First-principles data

Within r²SCAN with spin–orbit coupling, Al$_{2}$BaTe$_{4}$ (Cccm, #66) is found to have an intrinsic conductivity per unit relaxation time (σ/τ) at T = 900 K of 0.00010 ×10¹⁸ per Ω m s. Sm3BiO6 (R-3) was studied in r2SCAN, where its equilibrium crystal shape (ECS) elongation equals 1, its flatness of the Wulff construction equals 1.01, its Wulff area fraction of the main facet family equals 21 %, its average surface energy of the equilibrium crystal shape equals 0.93 J m⁻², its ΔE$_{f}$ (5 nm particle) equals -2.951 eV/atom and its degree of sphericity of the equilibrium crystal habit equals 0.95. Within HSE06, an atomically thin sheet of Mn$_{2}$SSe$_{2}$ (2L, θ = 180°, Se atop S) is found to have a computed energy band gap of 0.00 eV. ErOCl (R$\bar{3}$m, #166) was studied in r²SCAN+rVV10 shifted to the HSE06 gap, where its long-wavelength refractive index equals 1.85, its optical dielectric constant equals 3.41, its 589 nm refractive index equals 1.87, its long-wavelength refractive-index anisotropy equals 0.022, its 589 nm birefringence equals 0.024 and its V$_{d}$ equals 51.